Computed values

PET-OMAD-S (machine-learned potential) run on NbMo2C2 (space group R-3m) finished: unit cell volume (hexagonal axes, Z = 3) = 176.7 Å³
r2SCAN meta-GGA run on tetragonal cesium superoxide finished: volume of the unit cell = 138.3 Å³, number of atoms in the cell = 6, volume per atom = 23.06 Å³
r²SCAN+rVV10 run on Zr3HgO (space group Cmcm) finished: unit-cell volume (Z = 4) = 358.6 Å³
r2SCAN meta-GGA run on Zr2MoPd (space group P4/mmm) finished: volume of the conventional unit cell (4 atoms) = 74.09 Å³, volume per atom = 18.52 Å³
DFT-LDA run on CoPt2Si6 (space group Immm) finished: volume of the unit cell (Z = 2) = 261.4 Å³
DFT (PBEsol) run on ordered Al0.5Ga0.5As (space group Cm) finished: unit cell volume (8 atoms) = 183.9 Å³
DFT-LDA run on Cd2Hg4Se3S3 (space group P1) finished: volume of the unit cell = 314.9 Å³, number of formula units Z = 1
SevenNet-l3i5 (machine-learned potential) run on Ni3RhPt4 (space group I4/mmm) finished: unit cell volume = 221.4 Å³, number of atoms in the cell = 16, volume per atom = 13.84 Å³